Computed values

When ZrFeSi (P4/nmm) is calculated with r2SCAN, the total spin moment per formula unit is 2.38 μB. We ran r²SCAN+rVV10 on Ge2 Se5 Si3 (P-4m2) and found that its total spin moment per formula unit is 0.00 μB. When the Mn-Pt-Zn compound MnPtZn2 (I4/mmm) is calculated with r2SCAN, the total spin moment per formula unit is 0.00 μB. When SrInGaO4 (strontium indium gallium oxide) (Pmn21) is calculated with r2SCAN, the total spin moment per formula unit is 0.00 μB. When KGdTe2 (potassium gadolinium telluride) (R-3m) is calculated with r²SCAN+rVV10, the total spin moment per formula unit is 0.00 μB. When the Cr-Fe-Pd compound CrFe3Pd6 (P21/m) is calculated with r2SCAN, the total spin moment per formula unit is 11.31 μB. When Ta3VMn4Co8 (Pm-3m) is calculated with AM05 (remark: another spin order may be lower), the total spin moment per formula unit is 22.83 μB. We ran r2SCAN on orthorhombic Al2Mo3O12 and found that its total spin moment per formula unit is 0.00 μB.